Computed values

Within r2SCAN+SOC, Be2CaAs2 (P-3m1) (remark: The undoped crystal's own electrons and holes change the coefficient by 10 μV/K or more up to 10¹⁸ per cm³ at 900 K, and the second set's often at heavier doping and lower temperature too. Those values hang on the gap, and on giving electrons and holes the same relaxation time. r2SCAN usually makes a gap too narrow. HSE06 gives these bands a gap of 1.14 eV) is found to have an undoped electrical conductivity over relaxation time at 600 K of 0.0020 ×10¹⁸ per Ω m s and an undoped electrical conductivity over relaxation time at 900 K of 0.059 ×10¹⁸ per Ω m s.